Computed values

compound; symmetry; functional; states at the Fermi level [per eV per atom]
Ti2Mn3Ge; P63/mmc; DFT-r2SCAN; 0.58
MoIr2Pt; Ama2; DFT-r2SCAN; 0.71